[r2SCAN] Nb2RuPtSn2 (I-42d): C11 = 260 GPa, C12 = 129 GPa, C13 = 128 GPa, C33 = 262 GPa, C44 = 73.4 GPa, C66 = 71.2 GPa
[r2SCAN] CuTa2 (I4/mcm, no. 140): D_calc = 14.86 g/cm³, cohesive energy of the solid = 6.57 eV per atom, density of states at the Fermi energy = 0.614 per eV per atom
[HSE06] Ga3Na8RbP6 (Pnma, no. 62): calculated minimum direct energy gap = 1.64 eV, calculated band gap with SOC = 1.44 eV
[r2SCAN] Li3As (P6_3/mmc, no. 194): E_form = -0.85 eV per atom; vs measured: formation enthalpy -340 kJ/mol
[HSE06] Hf–O glass (33.3 at.% Hf and 66.7 at.% O), aluminum at the hafnium position (Al(Hf)) (remark: this method failed its lab check; a learned potential made the glass; the carrier often lies away from the defect): σ[ε(0/-1)] over sites, level referenced to the VBM = 0.17 eV
[r2SCAN+U] VNiZnO4 (Imma, no. 74): distance to the convex hull = 0.0 meV/atom, D_calc = 5.46 g/cm³
[r2SCAN] MoNb4Ta2 (P-1, no. 2): imaginary part of the interband dielectric function at 3 eV = 18, imaginary part of the interband dielectric function at 5 eV = 20
[r2SCAN+SOC] wurtzite BeSe, holes: peak relaxation-time-normalized power factor at 300 K with S at least 100 μV K⁻¹ in absolute value = 4.8 ×10¹⁰ W/(m K² s)